Simulation summary

Formula & Space group & Functional & Result \\
\hline
monoclinic PuHgCuO$_5$ & C2/c, monoclinic & r2SCAN+U & Pu 5f orbital occupancy per atom 4.8; occupied Pu 5f band center relative to the valence band maximum -1.96 eV; O 2p orbital occupancy per atom 4.7; occupied O 2p band center relative to the valence band maximum -3.09 eV \\
monoclinic In$_2$Tl$_3$LiI$_6$ & C2/m, monoclinic & r2SCAN+rVV10 & I 5p orbital occupancy per atom 5.3; occupied I 5p band center relative to the valence band maximum -2.23 eV \\
orthorhombic Ni$_2$VB$_4$ & Immm, orthorhombic & r2SCAN & V 3d orbital occupancy per atom 3.9; V 3d-band center vs. E$_F$ (occupied states) -3.38 eV; Ni 3d orbital occupancy per atom 8.7; Ni 3d-band center vs. E$_F$ (occupied states) -3.07 eV; B 2p orbital occupancy per atom 2.7; B 2p-band center vs. E$_F$ (occupied states) -6.06 eV \\
monoclinic RuSc$_4$Te & P2$_1$/m, monoclinic & r2SCAN & Te 5p orbital occupancy per atom 4.6; Te 5p-band center vs. E$_F$ (occupied states) -4.60 eV \\
tetragonal ZnCoCa$_2$C & P4/mmm, tetragonal & r2SCAN & Co 3d orbital occupancy per atom 7.8; Co 3d-band center vs. E$_F$ (occupied states) -2.06 eV; Zn 3d orbital occupancy per atom 10; Zn 3d-band center vs. E$_F$ (occupied states) -7.44 eV; C 2p orbital occupancy per atom 3.8; C 2p-band center vs. E$_F$ (occupied states) -2.90 eV \\
tetragonal ZnPt$_3$La$_2$P$_4$ & P-4m2, tetragonal & r2SCAN & Zn 3d orbital occupancy per atom 9.9; Zn 3d-band center vs. E$_F$ (occupied states) -8.15 eV; P 3p orbital occupancy per atom 3.7; P 3p-band center vs. E$_F$ (occupied states) -4.70 eV \\
monoclinic ordered PbBr$_{1.5}$Cl$_{0.5}$ & C2/m, monoclinic & r2SCAN+rVV10 & Pb 6s orbital occupancy per atom 2.0; occupied Pb 6s band center relative to the valence band maximum -6.08 eV; Pb 6p orbital occupancy per atom 1.3; Br 4p orbital occupancy per atom 5.4; occupied Br 4p band center relative to the valence band maximum -1.26 eV; Cl 3p orbital occupancy per atom 5.5 \\
Cs2Rb5O2Br3 & I4/mmm & r2SCAN+rVV10 & Cs 5p orbital occupancy per atom 5.9; occupied Cs 5p band center relative to the valence band maximum -9.42 eV; Rb 4p orbital occupancy per atom 6.0; occupied Rb 4p band center relative to the valence band maximum -11.61 eV; O 2p orbital occupancy per atom 5.5; occupied O 2p band center relative to the valence band maximum -0.53 eV \\
tetragonal Pd$_2$SrAs$_2$ & I4/mmm, tetragonal & r2SCAN & Pd 4d orbital occupancy per atom 9.3; Pd 4d-band center vs. E$_F$ (occupied states) -3.21 eV; As 4s orbital occupancy per atom 1.7; As 4s-band center vs. E$_F$ (occupied states) -11.55 eV; As 4p orbital occupancy per atom 3.8; As 4p-band center vs. E$_F$ (occupied states) -3.85 eV \\
orthorhombic PbRbPS$_4$ & Pnma, orthorhombic & r2SCAN+rVV10 & S 3p orbital occupancy per atom 4.7; occupied S 3p band center relative to the valence band maximum -1.98 eV \\
cubic NbCs$_2$Cl$_6$ & Fm-3m, cubic & r2SCAN+rVV10 & Cs 5p orbital occupancy per atom 6.0; occupied Cs 5p band center relative to the valence band maximum -8.16 eV; Nb 4d orbital occupancy per atom 3.5; Cl 3p orbital occupancy per atom 5.5; occupied Cl 3p band center relative to the valence band maximum -3.77 eV \\
Er$_2$CoGa$_8$ & No. 123 & r2SCAN & Er 5d orbital occupancy per atom 2.6; Er 5d-band center vs. E$_F$ (occupied states) -3.02 eV; Co 3d orbital occupancy per atom 8.0; Co 3d-band center vs. E$_F$ (occupied states) -1.84 eV; Ga 4s orbital occupancy per atom 1.1; Ga 4s-band center vs. E$_F$ (occupied states) -6.53 eV \\